We ran r2SCAN+rVV10 on Rb4AsCl3 [P21] and found that its unit cell volume is 1109 Å³ and its number of atoms in the cell is 32.

We ran r2SCAN+rVV10 on BeCd3Te4 [P-43m] and found that its unit cell volume is 249.3 Å³ and its number of atoms in the cell is 8.

We ran r2SCAN on Cu3CaGe4O12 [Im-3] and found that its unit cell volume (Z = 2) is 376.0 Å³.

When V2PtS2Se4 [P3m1] is calculated with rVV10, the unit cell volume (9 atoms) is 185.7 Å³.

We ran MACE-MPA-0 (machine-learned potential) on Ni7Cu2 [P-62m] and found that its unit cell volume (9 atoms) is 100.2 Å³.

We ran LDA on MnPtSe4 [P2/m] (remark: not the ground state; doubtful: it relaxed to a cell whose proportions differ from the given one's by over 8%) and found that its unit cell volume (Z = 1) is 113.2 Å³.

We ran PBEsol on rock-salt BaTe [Fm-3m] and found that its unit cell volume (Z = 4) is 334.7 Å³ and its volume per atom is 41.84 Å³.

We ran r2SCAN on Sc6TeO4 [C2/m] and found that its unit cell volume is 322.1 Å³, its number of atoms in the cell is 22 and its volume per atom is 14.64 Å³.

We ran HSE06 on PdK2S [Cmme] and found that its unit cell volume (Z = 4) is 467.0 Å³.

When NiHf2Ge2 [C2/m] is calculated with MACE-MPA-0 (machine-learned potential), the unit cell volume is 333.7 Å³ and the number of atoms in the cell is 20.

We ran PBEsol on Cu6Ag [C2/m] and found that its unit cell volume (14 atoms) is 171.4 Å³.

When Ir3VTi4 [I4/mmm] is calculated with PBEsol, the unit cell volume is 230.0 Å³ and the number of atoms in the cell is 16.